Computed values

1. HfTiNb2O8 (space group Cm): DFT-PBEsol conventional cell volume 297.8 Å³, number of atoms in the cell 24
2. Co2 Si1 (space group Fm-3m, #225): r2SCAN-L conventional cell volume (Z = 4) 144.4 Å³, volume per atom 12.03 Å³
3. Ca1 O6 Ra2 Se1 (space group Fm-3m, #225): PET-MAD-S 1.6 (machine-learned potential) unit-cell volume (40 atoms) 572.6 Å³, volume per atom 14.32 Å³
4. Co1 Ir1 Nb10 (space group C2/m, #12): rMS-RPBEl cell volume V (24 atoms) 403.6 Å³, volume per atom 16.82 Å³
5. Al1 Sb1 (space group F-43m, #216): SCAN cell volume 233.3 Å³, number of atoms in the cell 8, volume per atom 29.16 Å³
6. auricupride (AuCu$_3$): DFT-PBE volume of the conventional unit cell (Z = 1) 54.66 Å³
7. Zr4BS3 (space group Cmmm): DFT-r2SCAN volume of the unit cell 279.2 Å³, number of formula units Z 2, volume per atom 17.45 Å³
8. Cs2 F6 Ge1 (space group Fm-3m, #225): PBE+D3 volume of the unit cell 737.2 Å³, number of atoms in the cell 36, volume per atom 20.48 Å³
9. ScTiAu4Al2 (space group P4/mmm): vdW-DF3-opt2 conventional cell volume (8 atoms) 135.9 Å³
10. Chevrel-phase Mo$_3$Te$_4$: DFT-r2SCAN cell volume V (hexagonal axes) 1111 Å³, number of formula units Z 6, volume per atom 26.45 Å³
11. Ce1 Cl1 Te1 (space group P4/nmm, #129): DFT-PBEsol unit cell volume (Z = 2) 157.4 Å³
12. Mg1 O1 (space group Fm-3m, #225): DFT-r2SCAN unit cell volume (Z = 4) 73.82 Å³
13. C1 Ga1 Li1 (space group F-43m, #216): SCAN cell volume V (Z = 4) 123.4 Å³, volume per atom 10.29 Å³
14. Hg1 Te3 Zn2 (space group Cc, #9): r2SCAN+rVV10 cell volume 724.3 Å³, number of formula units Z 4, volume per atom 30.18 Å³
15. As2 La3 S1 (space group Immm, #71): DFT-r2SCAN volume of the conventional unit cell (Z = 2) 340.4 Å³
16. Tb2Ni2Zn (space group Immm): DFT-r2SCAN volume of the unit cell 181.6 Å³, number of atoms in the cell 10, volume per atom 18.16 Å³